DFT results

ZrO2(111) [Fm-3m] with a BP(110) [F-43m] overlayer was studied in r²SCAN+rVV10, where its work of separation W_sep equals 1.58 J/m2, its minimum interfacial distance equals 1.44 Å and its dipole potential step across the interface equals 1.48 eV. Na2SrAg2Sb2 (R-3m) was studied in r²SCAN+rVV10, where its electron density-of-states effective mass equals 0.86 m_e, its conduction band effective density of states N_c at 300 K equals 2e+19 cm⁻³, its gap to the next-higher conduction band equals 0.69 eV, its m_h* equals 0.21 m_e, its m_dh* equals 1.1 m_e and its effective valence band density of states (300 K) equals 2.9e+19 cm⁻³. Within HSE06 + SOC, the GaPSb (Sb fraction 0.6875)–Si0.09375Ge0.78125Sn0.125 heterointerface, strained to In0.45Ga0.55As (110) is found to have a band offset VBM(GaP0.3125Sb0.6875) − VBM(Si0.09375Ge0.78125Sn0.125) of -0.183 eV, a theoretical energy gap of GaP0.3125Sb0.6875 of 0.932 eV and a theoretical energy gap of Si0.09375Ge0.78125Sn0.125 of 0.158 eV. Within r²SCAN+rVV10, PtSn(10-10) [P6_3/mmc] with a NbP(001) [I4_1md] overlayer is found to have a minimum interfacial distance of 2.74 Å.